* (010) monoclinic Sn$_{2}$OF$_{2}$ surface (space group No. 12), Sn-terminated, with 2 F beneath, from the bulk band edges: r2SCAN+rVV10 CBM depth below vacuum 3.02 eV
* Ag3AsS4 (space group Pmn21), (110) surface, ending in Ag over S, from the bulk band edges: DFT-HSE06 CBM depth below vacuum 4.51 eV
* (010) monoclinic ScRhO$_{3}$ surface (space group No. 14), terminated by half a plane of O, with Sc$_{2}$O$_{2}$ beneath, from the bulk band edges: DFT-HSE06 CBM depth below vacuum 3.29 eV
* Ga2Ge2O7 (space group P21/c), (001) surface, ending in half a plane of O over O, from the bulk band edges: DFT-r2SCAN CBM depth below vacuum 5.66 eV
* (100) tetragonal In$_{5}$AsSb$_{4}$ surface (space group No. 82), film 15.2 angstroms in thickness: GAM CBM depth below vacuum 3.54 eV
* (110) double perovskite Ba$_{2}$NiMoO$_{6}$ surface, terminated by 2 O, with Ba$_{2}$NiMoO$_{2}$ beneath, from the bulk band edges: DFT-HSE06 CBM depth below vacuum 3.32 eV
* (011) orthorhombic SrCa$_{3}$Sn$_{2}$ surface (space group No. 26), Sr-terminated, with CaSn beneath, from the bulk band edges: DFT-r2SCAN CBM depth below vacuum 2.12 eV
* TeAsCl, 2D form: HSE12s (remark: doubtful) CBM depth below vacuum 3.37 eV
* SnGeS2Se2 (space group P21/m), sheet, 1 layer: DFT-r2SCAN (remark: doubtful) CBM depth below vacuum 5.74 eV
* (010) orthorhombic Cs$_{2}$Al$_{2}$Si$_{3}$O$_{10}$ surface (space group No. 43), AlO-terminated, with O beneath, from the bulk band edges: DFT-r2SCAN CBM depth below vacuum 1.64 eV
* hexagonal lanthanum phosphate (LaPO$_{4}$) (space group No. 180), (10$\bar{1}$0)-oriented surface, terminated by 2 O, with LaP beneath, from the bulk band edges: DFT-HSE06 CBM depth below vacuum 1.33 eV
* (20$\bar{1}$) monoclinic Cu$_{2}$CdSnSeS$_{3}$ surface (space group No. 8), CdSnS$_{2}$-terminated, with Cu$_{2}$SeS beneath, from the bulk band edges: DFT-r2SCAN CBM depth below vacuum 4.92 eV